DFT (LDA) run on CdZnAl4O8 (F-43m) finished: unit-cell volume (56 atoms) = 546.5 Å³
DFT (r2SCAN) run on orthorhombic YHf2N3 (#71) finished: cell volume (12 atoms) = 149.0 Å³
DFT (r2SCAN) run on monoclinic Sr2CdGeN (#11) finished: volume of the unit cell (Z = 2) = 249.9 Å³, volume per atom = 24.99 Å³
SevenNet-l3i5 (machine-learned potential) run on MoPd5 (P-62m) finished: cell volume V = 91.46 Å³, number of atoms in the cell = 6
r2SCAN+rVV10 run on triclinic MgV4S5 (#2) finished: unit cell volume (10 atoms) = 162.8 Å³, volume per atom = 16.28 Å³
MACE-MPA-0 (machine-learned potential) run on trigonal SrInSiH (#156) finished: unit cell volume = 83.99 Å³, number of formula units Z = 1
WC run on cubic PbO (#221) finished: cell volume V (Z = 1) = 31.48 Å³
GFN1-xTB (tight binding) run on monoclinic CSi5 (#10) finished: unit cell volume = 215.4 Å³, number of atoms in the cell = 12
DFT (r2SCAN) run on CdBi2 (I4122) finished: cell volume = 419.7 Å³, number of formula units Z = 4, volume per atom = 34.97 Å³
DFT (r2SCAN) run on triclinic Li4Ta7Nb5O32 (#1) finished: unit cell volume = 549.5 Å³, number of atoms in the cell = 48
hybrid DFT (HSE06) run on Ca3Ta2O3Se4 (P63) finished: cell volume (Z = 2) = 486.7 Å³, volume per atom = 20.28 Å³
PET-MAD-S 1.6 (machine-learned potential) run on orthorhombic TaW3Mo4 (#71) finished: unit cell volume = 257.0 Å³, number of formula units Z = 2